Simulation summary

Within optB88-vdW+U, Mg2CeSi2 (P4/mmm) (remark: other calculations of this phase find no net moment) is found to have a net magnetic moment of 0.52 μB/formula unit.
Within r2SCAN+rVV10, hexagonal CsNiBr3 (cesium nickel tribromide) (P63/mmc, hexagonal) is found to have a magnetic moment per formula unit of 0.00 μB.
Within HSE06+D3, trigonal TlGaNH (P3m1, trigonal) is found to have a magnetic moment of 0.00 μB/formula unit.
hexagonal SbVSe4 (P-6m2, hexagonal) was studied in DFT (LDA) (remark: another spin order may be lower), where its magnetic moment equals 0.60 μB/formula unit.
Within r2SCAN+rVV10, trigonal BiPdTe (P3m1, trigonal) is found to have a net magnetisation per formula unit of 0.00 μB.
orthorhombic Ce3BiGe4O16 (C222, orthorhombic) was studied in DFT-r2SCAN (remark: the magnetic order is undecided), where its total magnetic moment equals 1.00 μB per formula unit.
rhombohedral PbTi2NbO6 (R32, rhombohedral) was studied in DFT-PBE (remark: another spin order may be lower), where its total spin moment equals 0.88 μB/formula unit.
tetragonal Li2MnCuP2 (I-42d, tetragonal) was studied in DFT-r2SCAN, where its net magnetisation per formula unit equals 4.00 μB.
orthorhombic Gd2MgIr2 (Immm, orthorhombic) was studied in DFT-r2SCAN (remark: the magnetic order is undecided), where its total magnetic moment equals 0.00 μB per formula unit.
orthorhombic La2CuSn6 (Amm2, orthorhombic) was studied in DFT-r2SCAN, where its magnetic moment equals 0.00 μB/formula unit.
monoclinic Ta3Hf2MnSb2 (Pm, monoclinic) was studied in DFT-PBEsol (remark: another spin order may be lower), where its magnetic moment equals 0.87 μB/formula unit.
Within r2SCAN+U, tetragonal Sr2NiMoO6 (strontium nickel molybdate) (I4/m, tetragonal) is found to have a net moment of 0.00 μB/formula unit.